First-principles data

[PBEsol+DMFT] La₂RuAlO₆ (R3̄): largest lasting moment of a d shell in the paramagnet = 0.888 μB, largest instantaneous moment of a d shell = 1.367 μB
[r²SCAN] YNi₂Zn₅ (Immm): wavelength (dip in reflectance) = 510 nm, reflectance (dip in reflectance) = 54 %
[r2SCAN50+SOC] BeCu₂SnTe₄ (I4̄): computed band gap = 2.94 eV
[PET-MAD-S 1.6 (machine-learned potential)] Pd₄Ag₅ (C2/m): volume = 16.2 Å³/atom
[a learned potential] amorphous La59Al22Si19 oxide: density = 5.029 g/cm³, number density = 66.181 atoms/nm³, mean coordination of the cations = 5.827
[r2SCAN+rVV10] Ni₂B(110) [I4/mcm] on top of W(110) [Im3̄m]: work of separation = 5.24 J/m², shortest distance across = 2.34 Å, contact potential = -0.179 eV
[HSE06+BSE] RbNiO₆I (P312), under 1.5 GPa: energy of the lowest bright exciton = 2.709 eV, onset of strong absorption (10 per μm) = 2.557 eV
[r2SCAN+rVV10] La₂YScO (P4/mmm): reflectance (450 nm) = 58 %, reflectance (550 nm) = 59 %, reflectance (633 nm) = 62 %, reflectance (650 nm) = 62 %
[r²SCAN] Sr₂Al₂SiO₇ (P2₁), T/K = 600: median free path (heat carriers) = 19 nm, median speed (heat carriers) = 3.4 km/s, median lifetime (heat carriers) = 5.9 ps
[r²SCAN] Sc2CrInC (P4/mmm): computed band gap = 0.00 eV
[HSE] Ni₅SnTe₂ (I4/mmm): sizes of the largest moments within atomic spheres (Ni) = 0.52 μB
[r2SCAN+rVV10] AuSnTe (Pmn2₁) (remark: metallic, and in good metals electrons carry most of the heat): bulk over shear modulus = 4.12, longitudinal sound speed = 3.25 km/s, transverse sound speed = 1.39 km/s, mean sound speed = 1.57 km/s, Debye temperature = 156 K, minimum lattice thermal conductivity = 0.37 W/(m K)